Calculated properties

Li3SmSb2 in P-3m1, Te on Sb's site by r2SCAN with HSE06 band edges (remark: 4f levels left out) → (1+/0) level relative to the valence band maximum 0.07 eV, (1+/0) level's depth below the conduction band minimum 0.00 eV
CaGe5Br12 in C2/m by r2SCAN+rVV10 → formation enthalpy -0.84 eV per atom
PdPS$_4$ in P$\bar{1}$, No. 2 by r2SCAN+rVV10 (remark: metallic, and in good metals electrons carry most of the heat) → K/G 2.04, longitudinal wave speed c$_L$ 2.79 km s⁻¹, shear-wave speed c$_s$ 1.52 km s⁻¹, Debye velocity 1.70 km s⁻¹, θ$_{Debye}$ 176 K, minimum lattice thermal conductivity 0.39 W/mK
Sc2Pd9Ag in P4/mmm by r²SCAN → mean interband ε″ (800–2500 nm) 30
Sc$_3$Fe$_2$Ge$_3$ in Cmcm, No. 63 by r²SCAN (remark: With all its spins parallel, the crystal lies 26 meV per spin above this order in r2SCAN, which is far less than in the model. So its spins don't follow the model, and none of these values can be relied on) → mean local plus induced spin moment per Fe atom 1.69 Bohr magnetons
FrVO(PO$_4$) in P2$_1$2$_1$2$_1$, No. 19 by r2SCAN+U → total magnetic moment per atom 0.12 μB/atom
Al2TeSeCl2 in Cm by r2SCAN+rVV10 → conduction-band effective mass 0.41 m₀
La8GaAl7O24 in Pm-3m by r²SCAN → 11 component of the elastic stiffness tensor in Voigt notation 360 GPa, 12 component of the elastic stiffness tensor in Voigt notation 136 GPa, 44 component of the elastic stiffness tensor in Voigt notation 162 GPa
MgRuSi in Pnma, No. 62 by r²SCAN → 44 component of the elastic stiffness tensor in Voigt notation 79.6 GPa, 55 component of the elastic stiffness tensor in Voigt notation 55.0 GPa, 66 component of the elastic stiffness tensor in Voigt notation 61.4 GPa
Rh$_5$Cu$_2$ in Immm, No. 71 by GGA-PBEsol → average volume per atom 13.0 A^3/atom
B$_6$P$_5$As in Cm, No. 8 by PET-MAD-S 1.6 (machine-learned potential) → arithmetic mean of the Voigt and Reuss shear moduli 150.2 GPa, VRH Young's modulus 345.8 GPa, VRH Poisson's ratio 0.151, theoretical Vickers hardness (H$_v$, empirical model) 22.68 GPa, longitudinal sound speed in the polycrystalline material 10.37 km s⁻¹, polycrystalline transverse sound velocity 6.648 km s⁻¹
Bi$_4$O$_4$Se$_3$ in Amm2, No. 38, p-type transport by HSE06 with spin–orbit coupling → S (300 K, doping 1e+18 cm⁻³) 505 uV/K, S (300 K, doping 1e+19 cm⁻³) 308 uV/K, S (300 K, doping 1e+20 cm⁻³) 122 uV/K, S (300 K, doping 1e+21 cm⁻³) 10 uV/K